{"formula": "SnSb2Te4", "sg": "R-3m", "xc": "r2SCAN+rVV10", "quadrupole asymmetry parameter for tin": 0.00}
{"formula": "NpPt5Si", "sg": "P4/mmm", "xc": "r²SCAN", "quadrupole asymmetry parameter for silicon": 0.00}
{"formula": "A-site-ordered perovskite TbCu3Fe4O12", "xc": "r2SCAN+U", "quadrupole asymmetry parameter for iron": 0.00, "principal component of the electric field gradient at the oxygen site [×10²¹ V/m²]": 8.31, "quadrupole asymmetry parameter for oxygen": 0.96, "magnitude of e²qQ/h at the O site [MHz]": 5.14, "maximum oxygen nuclear quadrupole resonance (NQR) frequency [MHz]": 1.37}
{"formula": "spinel CdIn2Se4", "sg": "Fd-3m", "xc": "r2SCAN+rVV10", "quadrupole asymmetry parameter for selenium": 0.00}
{"formula": "TaMoPt2", "sg": "P4/mmm", "xc": "r²SCAN", "quadrupole asymmetry parameter for tantalum": 0.00, "quadrupole asymmetry parameter for molybdenum": 0.00}
{"formula": "Ba2MnTiO6", "sg": "Fm-3m", "xc": "r2SCAN+U", "quadrupole asymmetry parameter for titanium": 0.00, "magnitude of e²qQ/h at the Ti site [MHz]": 0.054, "maximum titanium nuclear quadrupole resonance (NQR) frequency [MHz]": 0.012, "principal component of the electric field gradient at the oxygen site [×10²¹ V/m²]": 8.90, "quadrupole asymmetry parameter for oxygen": 0.00, "magnitude of e²qQ/h at the O site [MHz]": 5.51}
{"formula": "MoPt2Au", "sg": "P4/mmm", "xc": "r²SCAN", "quadrupole asymmetry parameter for molybdenum": 0.00}
{"formula": "Mg6RhIr2", "sg": "P-3m1", "xc": "r²SCAN", "quadrupole asymmetry parameter for rhodium": 0.00}
{"formula": "La2IrBr", "sg": "R-3m", "xc": "r2SCAN+rVV10", "quadrupole asymmetry parameter for lanthanum": 0.00, "principal component of the electric field gradient at the bromine site [×10²¹ V/m²]": 2.06, "quadrupole asymmetry parameter for bromine": 0.00}
{"formula": "Ba2MnPoO6", "sg": "Fm-3m", "xc": "r2SCAN+U", "quadrupole asymmetry parameter for manganese": 0.00, "quadrupole asymmetry parameter for polonium": 0.00}
{"formula": "Cu3HfTe4", "sg": "P-43m", "xc": "r2SCAN+rVV10", "quadrupole asymmetry parameter for tellurium": 0.00}
{"formula": "Al4SbAs3", "sg": "P-43m", "xc": "r2SCAN+rVV10", "quadrupole asymmetry parameter for arsenic": 0.00, "magnitude of e²qQ/h at the As site [MHz]": 23.5, "maximum arsenic nuclear quadrupole resonance (NQR) frequency [MHz]": 11.8}
{"formula": "La3Ir2B2N3", "sg": "I4/mmm", "xc": "r²SCAN", "quadrupole asymmetry parameter for boron": 0.00}
{"formula": "YMgAu4Al2", "sg": "R-3m", "xc": "r²SCAN", "quadrupole asymmetry parameter for yttrium": 0.00, "principal component of the electric field gradient at the magnesium site [×10²¹ V/m²]": 0.46, "quadrupole asymmetry parameter for magnesium": 0.00, "magnitude of e²qQ/h at the Mg site [MHz]": 2.23, "maximum magnesium nuclear quadrupole resonance (NQR) frequency [MHz]": 0.668}
{"formula": "Ir4PdAl5", "sg": "P4/mmm", "xc": "r²SCAN", "quadrupole asymmetry parameter for palladium": 0.00}
{"formula": "Hg3SiSe2F6", "sg": "P-3m1", "xc": "r2SCAN+rVV10", "quadrupole asymmetry parameter for silicon": 0.00, "principal component of the electric field gradient at the selenium site [×10²¹ V/m²]": -7.30, "quadrupole asymmetry parameter for selenium": 0.00, "principal component of the electric field gradient at the fluorine site [×10²¹ V/m²]": 11.6, "quadrupole asymmetry parameter for fluorine": 0.20}
{"formula": "Hf2ZrAu6", "sg": "C2/m", "xc": "r²SCAN", "quadrupole asymmetry parameter for hafnium": 0.21, "principal component of the electric field gradient at the zirconium site [×10²¹ V/m²]": -1.87, "quadrupole asymmetry parameter for zirconium": 0.34}
{"formula": "LaCo4Sb12", "sg": "Im-3", "xc": "r²SCAN", "quadrupole asymmetry parameter for antimony": 0.55, "magnitude of e²qQ/h at the Sb site [MHz]": 182, "maximum antimony nuclear quadrupole resonance (NQR) frequency [MHz]": 51.9}
{"formula": "HfRhPtGa", "sg": "I-4m2", "xc": "r²SCAN", "quadrupole asymmetry parameter for hafnium": 0.00, "principal component of the electric field gradient at the rhodium site [×10²¹ V/m²]": -4.37, "quadrupole asymmetry parameter for rhodium": 0.00}
{"formula": "Hf2RuIr", "sg": "P4/mmm", "xc": "r²SCAN", "quadrupole asymmetry parameter for hafnium": 0.00, "quadrupole asymmetry parameter for ruthenium": 0.00}
{"formula": "Ni2PdPt2", "sg": "C2/m", "xc": "r²SCAN", "quadrupole asymmetry parameter for nickel": 0.99, "magnitude of e²qQ/h at the Ni site [MHz]": 9.67, "maximum nickel nuclear quadrupole resonance (NQR) frequency [MHz]": 5.57, "principal component of the electric field gradient at the palladium site [×10²¹ V/m²]": -2.09, "quadrupole asymmetry parameter for palladium": 0.79}